Li3P7 (space group R3m) was studied in r²SCANh, where its total spin moment equals 0.00 μB per formula unit. ScMg2Sn (space group P4/mmm) was studied in r²SCAN, where its total spin moment equals 0.00 μB per formula unit. Fe3NaO12V3 (space group P1) was studied in r²SCAN+U, where its total spin moment equals 0.00 μB per formula unit. Within r²SCAN, F18Fe2K9Ti (space group P-3m1) (remark: another spin order may be lower) is found to have a total spin moment of 9.09 μB per formula unit. CuO4S (space group Pnma) was studied in rev-vdW-DF2 (remark: in its own antiferromagnetic order), where its total spin moment equals 0.00 μB per formula unit. K2Pd3Se4 (space group Fddd) was studied in r²SCAN+rVV10, where its total spin moment equals 0.00 μB per formula unit. CaLa3Rh8 (space group R3m) was studied in r²SCAN, where its total spin moment equals 0.00 μB per formula unit. BiCrSe2 (space group P21/m) was studied in r²SCAN+rVV10, where its total spin moment equals 0.00 μB per formula unit. Within optB86b-vdW, BeLi5NaTe4 (space group C2/c) is found to have a total spin moment of 0.00 μB per formula unit. FeLaO3 (space group Pm-3m) was studied in PBEsol (remark: another spin order may be lower), where its total spin moment equals 2.65 μB per formula unit. Ga2LaMg2 (space group I4/mmm) was studied in r²SCAN, where its total spin moment equals 0.00 μB per formula unit. NaRbS3 (space group Cmc21) was studied in r²SCAN+rVV10, where its total spin moment equals 0.00 μB per formula unit. Within r²SCAN+U, Na2RuVO6 (space group P1) is found to have a total spin moment of 0.00 μB per formula unit. As25BaS10Sc35 (space group Pmmm) was studied in r²SCAN, where its total spin moment equals 0.00 μB per formula unit. Within r²SCAN, Mg3Pt4Sc (space group Pmma) is found to have a total spin moment of 0.00 μB per formula unit. Within WC, HfTi2VO8 (space group P-4m2) (remark: another spin order may be lower) is found to have a total spin moment of 0.94 μB per formula unit. tetragonal BiFeO3 was studied in PBE+U (remark: not the ground state), where its total spin moment equals 5.0 μB per formula unit. Within r²SCAN+rVV10, AgCu2GeTe4 (space group I-42m) is found to have a total spin moment of 0.00 μB per formula unit. 2H-BaCoO3 (space group P63/mmc) was studied in r²SCAN+U (remark: the magnetic order is undecided), where its total spin moment equals 1.0 μB per formula unit. Within r²SCAN+U, MnNaO2 (space group P21/c) is found to have a total spin moment of 0.00 μB per formula unit. CI2Lu2 (space group R-3m) was studied in rev-vdW-DF2, where its total spin moment equals 0.00 μB per formula unit. Within r²SCAN, NbO (space group Fm-3m) is found to have a total spin moment of 0.00 μB per formula unit. S4VZr (space group Pc) was studied in HSE03 (remark: another spin order may be lower), where its total spin moment equals 1.00 μB per formula unit. CsTaO3 (space group C2/m) was studied in r²SCAN+rVV10, where its total spin moment equals 0.00 μB per formula unit. Within r²SCAN+rVV10, As2LaLi2 (space group P4/nmm) is found to have a total spin moment of 0.00 μB per formula unit. Y5IrRhO12 (space group C2) was studied in r²SCAN (remark: another spin order may be lower), where its total spin moment equals 3.00 μB per formula unit. Fe3NTi (space group Pm-3m) was studied in LDA, where its total spin moment equals 0.00 μB per formula unit. Within r²SCAN, CaMnSi2 (space group Cmcm) is found to have a total spin moment of 0.00 μB per formula unit. ScNiNO (space group Pmmm) was studied in r²SCAN, where its total spin moment equals 0.00 μB per formula unit. Within PBEsol+SOC, S5SeV3 (space group P3m1) (remark: another spin order may be lower) is found to have a total spin moment of 2.20 μB per formula unit. Within r²SCAN, CrPd2Cu (space group Fmmm) is found to have a total spin moment of 0.00 μB per formula unit. defect chalcopyrite CdIn2Se4 was studied in r²SCAN+rVV10, where its total spin moment equals 0.00 μB per formula unit.